Computed values

1. orthorhombic La<sub>3</sub>Y<sub>3</sub>Hg<sub>3</sub>Mg<sub>2</sub>Al (Imm2): PBEsol lowest Γ-point phonon frequency excluding acoustic modes (imaginary reported as negative) 30.26 cm⁻¹
2. tetragonal Cu<sub>3</sub>Al (I4/mmm): r2SCAN-L volume 12.2 A^3/atom
3. monoclinic NaSr<sub>4</sub>F<sub>10</sub> (C2/m): r2SCAN formation energy per atom -3.77 eV atom⁻¹
4. tetragonal BaMg<sub>2</sub>GaSi (I4mm): r2SCAN temperature coefficient of resistivity at 300 K 0.37 % per K, resistivity ρ at T = 77 K 3.5 μΩ cm, resistivity of a 8 nm nanowire along the most favorable of the three axes at 300 K 37 μΩ cm, current-weighted electron mean free path at 300 K 12 nm, transport relaxation time τ<sub>tr</sub> (Drude model, 300 K) 16 fs, Wiedemann–Franz electronic thermal conductivity at 300 K 33 W/mK
5. monoclinic La<sub>2</sub>Rh<sub>6</sub>Sb (C2/m): r2SCAN Sb quadrupolar coupling constant C<sub>Q</sub> (absolute value) 102 MHz, Sb NQR frequency ν<sub>NQR</sub> (highest line) 30.5 MHz
6. Sr2CdReO6 (C2/m): r2SCAN density of states effective mass for electrons 2.6 m_0, electron effective density of states (Nc) at 300 K 1.1e+20 per cm³, E(next same-spin CB) − E(lowest CB) 0.22 eV, effective mass (holes) 5.2 m_0, hole DOS mass m<sub>dh</sub> 10 m_0, effective DOS N<sub>v</sub> (T = 300 K) 8e+20 per cm³
7. Cu<sub>1.75</sub>P<sub>0.25</sub>O (Pn-3m), random solid solution: r2SCAN (remark: The cell didn't keep the structure that is given, since its atoms moved up to 1.4 Å from their sites, so its values are those of a distorted form) mixing energy -63.5 meV atom⁻¹, alloy interaction parameter -0.871 eV per shared site, crystallographic density D<sub>x</sub> 5.89 g/cm3, relative volume of mixing ΔV<sub>mix</sub>/V<sub>Vegard</sub> -1.7 %
8. tetragonal Ti<sub>4</sub>MoWNi<sub>2</sub> (P4/mmm): r2SCAN C33 285.4 GPa, C44 52.27 GPa, VRH Poisson's ratio 0.357, longitudinal wave velocity of the polycrystalline aggregate 5.478 km s⁻¹, shear sound speed (polycrystalline) 2.585 km s⁻¹, Debye temperature (elastic) 354.1 K
9. LaCrGeO5 (Pbam): r2SCAN T<sub>CW</sub> -270 K
10. rhombohedral In<sub>3</sub>GaAl<sub>3</sub>P<sub>7</sub> (R3m), (0001) in-plane biaxial strain of -1%: PBEsol harmonic average of the effective mass of holes over crystal directions 0.287 m_0, strain energy E<sub>s</sub> 2.350 meV atom⁻¹, mean biaxial stress (tension positive) -1.664 GPa
11. monoclinic CaTl<sub>2</sub>I<sub>4</sub> (C2/m), under uniaxial strain of -1.2% in the [010] direction: GW (G0W0 from r2SCAN) theoretical band gap 3.91 eV
12. wurtzite AlAs, 300 K: r2SCAN lattice contribution to the thermal conductivity parallel to a 86 W/mK, κ<sub>ph</sub> ∥ b 86 W/mK, c-axis lattice thermal conductivity 85 W/mK; vs measured: AlAs (sphalerite, F-43m): thermal conductivity 84 W/(m K) (300 K)
13. orthorhombic ZrMn<sub>2</sub>BC (Cmcm): r2SCAN imaginary part of the interband dielectric function at 3 eV 17, imaginary part of the interband dielectric function at 5 eV 11
14. tetragonal Nb<sub>2</sub>VRu<sub>3</sub> (P4/mmm): r2SCAN Fermi-level DOS projected onto Nb 4d orbitals (per eV per Nb atom) 1.05, Fermi-level DOS projected onto V 3d orbitals (per eV per V atom) 0.83, Fermi-level DOS projected onto Ru 4d orbitals (per eV per Ru atom) 0.78
15. tetragonal ordered Hf<sub>0.5</sub>Zr<sub>0.5</sub>Hg (P4mm): r2SCAN+SOC theoretical band gap 0.00 eV
16. triclinic BiNpO<sub>4</sub>(OH)<sub>2</sub> (P-1): r2SCAN shifted to the HSE06 gap with spin–orbit coupling RI at 589 nm (vibration direction 52° from b) 2.17, refractive index n at 32° from [100] (λ = 589 nm) 2.49, refractive index at 589 nm at 38° to the c axis 2.71
17. monoclinic La<sub>8</sub>Pd<sub>2</sub>Se<sub>2</sub>S<sub>3</sub>O (C2/m): PBEsol avg. distance from S to its 6 NNs 2.880 Å, avg. distance from O to its 6 NNs 2.736 Å
18. Sr2Rh3AgSn4 (P-4m2): r2SCAN Fermi-level DOS projected onto Sr 4d orbitals (per eV per Sr atom) 0.49, Fermi-level DOS projected onto Rh 4d orbitals (per eV per Rh atom) 0.68, Fermi-level DOS projected onto Ag 4d orbitals (per eV per Ag atom) 0.075, Fermi-level DOS projected onto Sn 5s orbitals (per eV per Sn atom) 0.050, Fermi-level DOS projected onto Sn 5p orbitals (per eV per Sn atom) 0.51
19. monoclinic KThCl<sub>5</sub> (C2/c): r2SCAN+rVV10 average net Bader charge per K atom 0.89 e, average net Bader charge per Th atom 2.62 e, average net Bader charge per Cl atom -0.70 e
20. orthorhombic Sc<sub>3</sub>GaO<sub>6</sub> (Cmc2<sub>1</sub>), 300 K: r2SCAN κ<sub>lat</sub> 4.5 W/mK, k<sub>L</sub> (no isotope scattering) 4.5 W/mK, lattice thermal conductivity κ<sub>L</sub> for 100 nm grains 3.5 W/mK, thermal diffusivity α (lattice only) 1.6 mm²/s, ρc_v 2.82 MJ/(m³ K), anharmonic linewidth/frequency (heat-capacity-weighted, %) 2.4
21. PtTiO4 (I41md): r2SCAN with spin–orbit coupling (remark: The undoped crystal's own electrons and holes change the coefficient by 10 μV/K or more up to 10¹⁹ per cm³ at 900 K, and the second set's often at heavier doping and lower temperature too. Those values hang on the gap, and on giving electrons and holes the same relaxation time. r2SCAN usually makes a gap too narrow. HSE06 gives these bands a gap of 2.34 eV) thermoelectric power of the undoped crystal at 600 K -282 μV K⁻¹, thermoelectric power of the undoped crystal at 900 K -231 μV K⁻¹
22. rhombohedral Fe<sub>4</sub>CoAl<sub>2</sub> (R-3m): r2SCAN formation energy per atom -0.21 eV atom⁻¹
23. Ba3Mn2Ge4O14 (C2): r2SCAN+U formation energy per atom -2.40 eV atom⁻¹
24. C10H18CoN2O8 (P21/c): r2SCAN+rVV10 m<sub>e</sub>* along c 3.2 m_0, effective electron mass along a* 47 m_0